Computed values

hydromagnesite (Mg5(CO3)4(OH)2·4H2O) | r2SCAN+rVV10 | n(H 1s) per atom summed over filled states 0.3 | mean energy of the filled hydrogen 1s states measured from the valence band edge -6.93 eV | n(C 2p) per atom summed over filled states 1.4 | mean energy of the filled carbon 2p states measured from the valence band edge -5.93 eV | n(O 2p) per atom summed over filled states 5.0 | mean energy of the filled oxygen 2p states measured from the valence band edge -3.36 eV
Cu2Al2TeS3 (C2), (0 0 1) face, Cu termination above Te, from the bulk band edges | r2SCAN meta-GGA | CBM depth below vacuum 3.5 eV
LaCu2Sn3 (P6/mmm), on the lattice of LaCu2Ga3 | HSE06 hybrid DFT (remark: without LO-TO splitting) | top zone-centre optical mode 342 cm⁻¹
Rb4La3BiSe8 (R-3m) | r2SCAN+rVV10 | convex hull distance ΔE_hull 3 meV/atom | cohesive energy (E_coh) 4.30 eV atom⁻¹ | mass per unit volume 5.01 g/cm3 | ΔH_f (incl. SOC) -1.773 eV atom⁻¹
Ti2Co2NiAl (P2/m) | r2SCAN meta-GGA | length of lattice vector a 4.123 Å | lattice parameter b 2.870 Å | c lattice constant 6.700 Å | mass per unit volume 6.585 g/cm3 | average nearest-neighbour interatomic distance 2.511 Å | mean separation ⟨d⟩ between titanium and its 8 closest neighbors 2.519 Å
BaSrCuGeSi2 (Fmmm) | r2SCAN meta-GGA | solar-weighted absorptance of an optically thick sample 58 % | daylight transmittance of a 10 nm film 30 % | bandwidth of hyperbolic dispersion 0.00 eV | mean ε2 over 800–2500 nm (interband only, no Drude term) 13
Sc3O4 (Fd-3m) | GGA-PBEsol | mass per unit volume 3.87 g/cm3 | decomposition energy (negative if stable) 88 meV/atom | density of states at the Fermi level 0.60 per eV per atom
LaNiSb2 (P4/nmm), Al_{Ni} center, dopant: Al, 25% | TM | DOS within ~0.4 eV of E_F 0.547 states/eV per atom
MoO3 (Pc) | r2SCAN meta-GGA (remark: signs depend on the cell's orientation) | r33 Pockels coefficient -35.1 pm/V | r62 Pockels coefficient -30.1 pm/V | r11 Pockels coefficient -25.0 pm/V | r21 Pockels coefficient -17.7 pm/V | r31 Pockels coefficient 6.68 pm/V | r23 Pockels coefficient 5.54 pm/V
Y3RuSi3 (C2/m) | r2SCAN meta-GGA | n(Y 4d) per atom summed over filled states 2.1 | occupied Y 4d band centre relative to E_F -2.19 eV | n(Ru 4d) per atom summed over filled states 7.5 | occupied Ru 4d band centre relative to E_F -2.52 eV | n(Si 3p) per atom summed over filled states 2.9 | occupied Si 3p band centre relative to E_F -2.98 eV
LuScCS (R3m) | HSE06 hybrid DFT | lowest zone-centre optic mode frequency (negative when imaginary) 151.3 cm⁻¹
Ba3Mg7Ga4 (C2/m) | r2SCAN meta-GGA | ΔH_f -0.3 eV atom⁻¹
Ta2B (I4/mcm) | r2SCAN meta-GGA | root-mean-square Fermi speed ⟨v_F²⟩^(1/2) 5.02 10⁵ m/s | ħω_p,a 3.69 eV | ω_p,b 3.69 eV | plasma frequency ω_p along c 6.03 eV
Fe6CoPt5 (Immm) | r2SCAN meta-GGA | magnetic polarization J 1.62 T | P(E_F) -68 %
Ba2Ca2BiSbS (I4mm) | r2SCAN+rVV10 | computed SOC-corrected minimum direct gap 0.39 eV
Bi2N2Se3 (P-1) | r2SCAN+rVV10 shifted to the HSE06 gap | computed absorption edge offset above E_g 0.31 eV | direct-transition absorption onset at α = 10 × 10⁴ cm⁻¹ 1.98 eV | limiting efficiency of a 0.5-micrometre-thick solar cell based on the direct absorption spectrum 23.2 %
cubic thorium mononitride (100)/rhombohedral boron subarsenide (10-11) interface | r2SCAN+rVV10 | shortest distance across the interface 2.59 Å | interface dipole potential step ΔV -3.39 eV
In2BiSe (P4/mmm) | GGA-PBEsol (remark: without LO-TO splitting) | top zone-centre optical mode 148 cm⁻¹
Pb2ZrO4 (I4/mmm) | LAK (remark: doubtful) | directionally averaged hole effective mass (harmonic mean) 0.573 mₑ
B1 LaN | r2SCAN meta-GGA (remark: has imaginary modes; may be too low, without LO-TO splitting) | phonon cutoff frequency 511 cm⁻¹
YV6Sn6 (P6/mmm) | r2SCAN meta-GGA | imaginary part of the dielectric constant due to interband transitions at 3 eV 13 | imaginary part of the dielectric constant due to interband transitions at 5 eV 15
MgPt3O6 (Cmmm) | HSE06 hybrid DFT | ΔH_f -1.0 eV atom⁻¹
Hf2ZrGeO8 (I-42m), free carriers (electrons) | r2SCAN with spin–orbit coupling | Seebeck coefficient S at T = 900 K and doping concentration 1e+18 cm⁻³ -834 μV K⁻¹ | Seebeck coefficient S at T = 900 K and doping concentration 1e+19 cm⁻³ -636 μV K⁻¹ | Seebeck coefficient S at T = 900 K and doping concentration 1e+20 cm⁻³ -437 μV K⁻¹ | Seebeck coefficient S at T = 900 K and doping concentration 1e+21 cm⁻³ -238 μV K⁻¹
BaZnGa2Ge (I-4m2) | r2SCAN meta-GGA | computed electronic band gap 0.0 eV
TaV2Ir (P42/mmc) | r2SCAN meta-GGA | zz component of the Ta electric-field-gradient tensor in its principal axis system 21.0 ×10²¹ V/m² | EFG asymmetry (Ta) 0.00 | magnitude of the Ta quadrupole coupling constant 1611 MHz | highest ν_NQR(Ta) 345 MHz | zz component of the V electric-field-gradient tensor in its principal axis system 1.99 ×10²¹ V/m² | EFG asymmetry (V) 0.65
W3MoSe8 (P-6m2) | r2SCAN+rVV10 | phonon cutoff frequency 355 cm⁻¹ | average phonon frequency ⟨ω⟩ 194 cm⁻¹ | T_D derived from the average phonon frequency 372 K | largest phonon band gap 0 cm⁻¹ | zero-point vibrational energy 36.0 meV/atom | heat capacity per unit mass at constant volume and 298 K 0.216 kJ/(kg K)
Sc6Ti2N7 (Fm-3m) | r2SCAN meta-GGA | computed electronic band gap 0.0 eV
Si2CO6 (P42/mnm) | r2SCAN+rVV10 | ΔH_f -2.3 eV atom⁻¹
Eu(H2PO4)2·H2O (P-1) | r2SCAN+rVV10 | in-plane effective electron mass m*_e,∥ 0.54 mₑ | n-type DOS effective mass 0.36 mₑ | N_c at 300 K 5.5e+18 cm⁻³ | gap to the next-higher conduction band in the same spin channel 1.05 eV | separation between E_c↑ and E_c↓ 0.07 eV | density of states effective mass of holes 43 mₑ
TaMo10 (C2/m) | GGA-PBEsol | Debye temperature from elastic constants 449.1 K
GaV2S4 (Imm2) | r2SCAN meta-GGA | largest magnetic moment from the spin density integrated over an atomic sphere 0.86 μB | energy of the lowest competing magnetic order relative to the lowest altermagnetic order -1.1 meV per magnetic atom
Zn9GaAl2 (P4/mmm) | r2SCAN meta-GGA | zz component of the Ga electric-field-gradient tensor in its principal axis system 0.61 ×10²¹ V/m² | EFG asymmetry (Ga) 0.00 | magnitude of the Ga quadrupole coupling constant 2.52 MHz | highest ν_NQR(Ga) 1.26 MHz | zz component of the Al electric-field-gradient tensor in its principal axis system -0.12 ×10²¹ V/m² | EFG asymmetry (Al) 0.00